Simulation summary

Crystal  Space group  System  Method  Result
SrCaSi  #62  Ca self-interstitial (Ca$_{i}$)  HSE06 hybrid DFT  (2+/+) charge transition level above the VBM 0.83 eV; (2+/+) charge transition level below the CBM 0.03 eV; (+/0) charge transition level above the VBM 0.86 eV; (+/0) charge transition level below the CBM 0.00 eV
MgPd5Au2  I4/mmm  -  r2SCAN meta-GGA  unscreened Drude plasma energy 5.78 eV; unscreened plasma energy (minimum over polarisation directions) 5.26 eV; plasmonic figure of merit −ε′/ε″ at 633 nm 0.67; solar energy absorption of an opaque layer 33 %; visible light transmittance of a 10 nm film 31 %; hyperbolic window width 0.00 eV
ordered Mg$_{0.5}$Cd$_{0.5}$S  #156  +1% (10$\bar{1}$0) biaxial strain  DFT-LDA  cell volume per atom 23.1 Å3/atom
C14 Laves phase BaMg$_{2}$  -  -  r2SCAN meta-GGA  net magnetic moment μ 0.00 μB/atom
C$_{18}$H$_{28}$Br$_{2}$O$_{2}$  #2  -  r2SCAN+rVV10 shifted to the HSE06 gap  refractive index n (λ → ∞) 1.69; high-frequency dielectric constant 2.86; refractive index n (λ = 589 nm) 1.72; optical birefringence (λ → ∞) 0.227; birefringence Δn at 589 nm 0.261; constringence 29
Ti$_{3}$NiSi$_{3}$  #12  -  r2SCAN meta-GGA  density of states at the Fermi level 0.58 per eV per atom
La$_{2}$TeF$_{4}$(10$\bar{1}$4) slab  #166  F-terminated, with F and La beneath, from the bulk band edges  HSE06 hybrid DFT  VBM depth below vacuum 5.16 eV
Na2U2SiO8F2  I41/amd  -  r2SCAN meta-GGA  ΔE$_{hull}$ 0.0 meV per atom; crystal binding energy relative to isolated atoms 5.98 eV atom⁻¹; ρ$_{calc}$ 5.33 g cm⁻³; ΔE$_{f}$ with SOC -3.182 eV atom⁻¹
Sr$_{2}$CuWO$_{6}$  #139  -  r2SCAN+U  enthalpy of formation -2.49 eV atom⁻¹
jadeite (NaAlSi$_{2}$O$_{6}$)  #15  at T = 300 K  r2SCAN meta-GGA  cubic anharmonic force as a percentage of the harmonic force at classical thermal displacements 13; four-phonon share of heat-carrying phonon scattering in per cent 11; percentage of lattice thermal conductivity from wave-like tunnelling 7
chalcopyrite CuGaSe$_{2}$  #122  -  HSE06 + spin-orbit coupling  intrinsic conductivity per unit relaxation time (σ/τ) at T = 900 K 0.0015 ×10¹⁸ per Ω m s
LiAcAgGe$_{2}$  #119  -  r2SCAN meta-GGA  small-sphere absorption in water over the 400–700 nm range 15 μm²/μm³; small-sphere absorption in water over the 700–1350 nm range 8.1 μm²/μm³